Simulation summary

crystal; symmetry; method; result
TaWMo2N4; Pmm2; DFT-r2SCAN; cell volume (8 atoms) 82.28 Å³
Sc5Ge2Se2; Cmce; r²SCAN+rVV10; cell volume (36 atoms) 703.8 Å³
rhombohedral PbB2SiO6; R-3; DFT-r2SCAN; cell volume (hexagonal axes, 30 atoms) 311.9 Å³
BeV2O6; I-42d; r²SCAN+rVV10; cell volume (Z = 4) 581.0 Å³
orthorhombic Li2PdO2; Immm; MACE-MPA-0+D3(BJ) (machine-learned potential); cell volume (10 atoms) 104.0 Å³
orthorhombic Fe8Zn2C; Cmmm; DFT-r2SCAN; cell volume (22 atoms) 252.1 Å³
Al6As3Sb2P; Cm; DFT-PBEsol; "cell volume (24 atoms) 586.7 Å³; volume per atom 24.44 Å³"
GeTe; Pnma; r²SCAN+rVV10; "cell volume 227.6 Å³; number of formula units Z 4; volume per atom 28.45 Å³"
KCdBiCl6; P312; DFT-r2SCAN; cell volume (9 atoms) 283.6 Å³
trigonal MgCd2HgS4; P3m1; r²SCAN-L; "cell volume (8 atoms) 200.2 Å³; volume per atom 25.02 Å³"
tetragonal SrPdRhGe2; I-4m2; DFT (LDA); "cell volume 183.1 Å³; number of formula units Z 2"
tetragonal Cu2ZnGeTe4; I-42m; DFT (LDA); "cell volume 420.6 Å³; number of formula units Z 2"
rhombohedral CdHgAsI; R3m; DFT (LDA); "cell volume (hexagonal axes, Z = 3) 381.7 Å³; volume per atom 31.81 Å³"
triclinic Ga4Se3S5; P1; DFT-r2SCAN; "cell volume (12 atoms) 289.4 Å³; volume per atom 24.11 Å³"
HfNiSi; F-43m; LAK; cell volume (12 atoms) 195.3 Å³
C13H6Cl2N3O2; P21/c; r²SCAN+D3(BJ); "cell volume 1227 Å³; number of atoms in the cell 104"
rhombohedral FeCoSi4; R-3m; PET-OMat-S (machine-learned potential); "cell volume (hexagonal axes, 18 atoms) 233.9 Å³; volume per atom 13.00 Å³"
LiPtH; P4/mmm; DFT-r2SCAN; "cell volume 29.01 Å³; number of atoms in the cell 3; volume per atom 9.670 Å³"
tetragonal Ca2MgSi2O7 (dicalcium magnesium disilicate); P-421m; r²SCAN+D4; cell volume (Z = 2) 302.2 Å³
hexagonal ScZrAsTe; P63mc; DFT-r2SCAN; "cell volume (Z = 2) 180.6 Å³; volume per atom 22.57 Å³"
TiRu3B; Pm-3m; MS1; cell volume (5 atoms) 65.25 Å³
Cu2PtBr6; P-31m; r²SCAN+rVV10; "cell volume 203.0 Å³; number of formula units Z 1"
tetragonal In4AsPSb2; I-4; r²SCAN+D3(BJ)-ATM; "cell volume 488.1 Å³; number of formula units Z 2; volume per atom 30.50 Å³"
tetragonal MgSc2Pd3; P4/mmm; MACE-MPA-0 (machine-learned potential); cell volume (Z = 1) 105.2 Å³
rhombohedral ThB2C; R-3m; r²SCAN+SOC; "cell volume (hexagonal axes) 445.8 Å³; number of atoms in the cell 36"
MgGaVO4; P4122; r²SCAN+U; cell volume (Z = 4) 288.4 Å³
monoclinic TiNiGeSi; Pm; DFT-PBEsol; "cell volume 111.4 Å³; number of formula units Z 2"
monoclinic CoRu3Si4; Pm; DFT-PBE; "cell volume 105.8 Å³; number of atoms in the cell 8"
triclinic WTe7S8O32; P1; DFT-r2SCAN; cell volume (48 atoms) 754.6 Å³
tetragonal MnZnO2; I41/amd; DFT-PBE; cell volume (Z = 4) 172.1 Å³
monoclinic AgBiO2; C2/c; MACE-MPA-0 (machine-learned potential); cell volume (16 atoms) 265.9 Å³
Mo5O12F3; P1; r²SCAN+U; "cell volume 286.0 Å³; number of formula units Z 1"